We ran HSE06 hybrid DFT on CdO3Pb in R-3 and found that its calculated direct gap Eg^dir is 1.14 eV, its calculated band gap with SOC is 1.13 eV and its calculated direct band gap with SOC is 1.13 eV. We ran HSE06 hybrid DFT on HgCdTe2 in P213 and found that its calculated direct gap Eg^dir is 0.19 eV. We ran HSE06 hybrid DFT on AlGaIn2Se6 in C2/c and found that its calculated direct gap Eg^dir is 1.41 eV and its calculated band gap with SOC is 1.40 eV. We ran r²SCANh on K4Nb6O17 in Pna2_1 and found that its calculated direct gap Eg^dir is 4.17 eV. Measurements on it find a band gap of 3.4 eV (layered structure). We ran HSE06 hybrid DFT on F6NaRuTl in P312 and found that its calculated direct gap Eg^dir is 2.33 eV. We ran r²SCANh on HgLi2PbTe4 in I-42m and found that its calculated direct gap Eg^dir is 0.70 eV, its density is 5.77 g/cm^3 and its decomposition energy (negative if stable) is 106 meV/atom. When NaBi3O4I2 in Amm2 is calculated with HSE06 hybrid DFT, the calculated direct gap Eg^dir is 3.10 eV, the calculated band gap with SOC is 2.00 eV and the calculated direct band gap with SOC is 2.25 eV. We ran HSE06 hybrid DFT on GaNi2O7Sr2Y in Ima2 and found that its calculated direct gap Eg^dir is 3.11 eV. We ran HSE06 hybrid DFT on AgBiTe2 in R-3m and found that its calculated direct gap Eg^dir is 1.38 eV, its calculated band gap with SOC is 0.14 eV and its calculated direct band gap with SOC is 0.51 eV. As measured, AgBiTe2 (rocksalt (B1), Fm-3m) has a band gap of 0.3 eV. We ran r²SCAN+rVV10 on Br8Hg2PdTl2 in C2/m and found that its calculated direct gap Eg^dir is 1.54 eV and its calculated band gap with SOC is 1.46 eV. When N2OTiZn2 in Cmc2_1 is calculated with HSE06 hybrid DFT, the calculated direct gap Eg^dir is 3.98 eV. We ran HSE06 hybrid DFT on Cl6KRbTi in P312 and found that its calculated direct gap Eg^dir is 3.70 eV and its calculated band gap with SOC is 3.66 eV. When AuCrF6 in R-3 is calculated with HSE06 hybrid DFT, the calculated direct gap Eg^dir is 2.36 eV and the calculated band gap with SOC is 2.35 eV. We ran HSE06 hybrid DFT on BaHfS3 in Pnma and found that its calculated direct gap Eg^dir is 2.04 eV. When CaIn2Se4 in Cmcm is calculated with HSE06 hybrid DFT, the calculated direct gap Eg^dir is 1.09 eV and the calculated band gap with SOC is 0.81 eV. When ClNaO2Te in P2_1/m is calculated with HSE06 hybrid DFT, the calculated direct gap Eg^dir is 4.67 eV, the calculated band gap with SOC is 4.24 eV and the calculated direct band gap with SOC is 4.61 eV. We ran HSE06 hybrid DFT on BiO7Sr4 in P2_1 and found that its calculated direct gap Eg^dir is 2.40 eV and its calculated band gap with SOC is 2.39 eV. When Br6Na3Y in P2_1/c is calculated with HSE06 hybrid DFT, the calculated direct gap Eg^dir is 5.54 eV. When B5H2Li3O10 in P4_12_12 is calculated with HSE06 hybrid DFT, the calculated direct gap Eg^dir is 7.94 eV and the calculated band gap with SOC is 7.88 eV. When Bi2O3 in Pnma is calculated with HSE06 hybrid DFT, the calculated direct gap Eg^dir is 2.52 eV. In experiments on Bi2O3 (β, tetragonal, P-421c), the band gap is 2.58 eV. We ran HSE06 hybrid DFT on Eu2O8P2Sr in R-3m and found that its calculated direct gap Eg^dir is 3.76 eV. We ran r²SCAN+rVV10 on B2 ClCs and found that its calculated direct gap Eg^dir is 5.81 eV. In the lab, it shows a band gap of 8.3 eV. When CdO10P2V2 in P2_1/c is calculated with HSE06 hybrid DFT, the calculated direct gap Eg^dir is 3.55 eV. When Co3CuMg2O8 in R3m is calculated with HSE06 hybrid DFT, the calculated direct gap Eg^dir is 1.38 eV.